AcOsO4 (space group Cmc21) was studied in r2SCAN, where its total magnetic moment per formula unit equals 0.00 μB. CeH6La (space group #166) was studied in LDA (remark: another spin order may be lower), where its total magnetic moment per formula unit equals 1.02 μB. Mg2HfSe4 (space group Cmmm) was studied in r2SCAN+rVV10, where its total magnetic moment per formula unit equals 0.00 μB. Within r2SCAN, Al4NbNi15 (space group #123) (remark: the magnetic order is undecided) is found to have a total magnetic moment per formula unit of 2.61 μB. Mg2NSc2 (space group #166) was studied in vdW-DF-cx, where its total magnetic moment per formula unit equals 0.00 μB. Within r2SCAN, PdSn2 (space group #64) is found to have a total magnetic moment per formula unit of 0.00 μB. Within r2SCAN+U, Fe3HO6 (space group #36) is found to have a total magnetic moment per formula unit of 0.00 μB. Cu4Au3Al (space group P4/mmm) was studied in r2SCAN, where its total magnetic moment per formula unit equals 0.00 μB. Al3LaNi2 (space group #63) was studied in r2SCAN, where its total magnetic moment per formula unit equals 0.00 μB. CuO4Ru (space group #65) was studied in r2SCAN+rVV10, where its total magnetic moment per formula unit equals 0.00 μB. CdMnTe2 (space group #164) was studied in PBEsol (remark: not the ground state), where its total magnetic moment per formula unit equals 4.90 μB. Ga7GeNi2Y2 (space group #38) was studied in r2SCAN, where its total magnetic moment per formula unit equals 0.00 μB. Within r2SCAN, Ga2MgO2 (space group #164) is found to have a total magnetic moment per formula unit of 0.00 μB. PdV4Te8 (space group R-3m) was studied in r2SCAN+rVV10, where its total magnetic moment per formula unit equals 1.39 μB. Li5OI3 (space group P4/m) was studied in PBE, where its total magnetic moment per formula unit equals 0.00 μB. MnS (space group #166) was studied in PBEsol, where its total magnetic moment per formula unit equals 0.00 μB.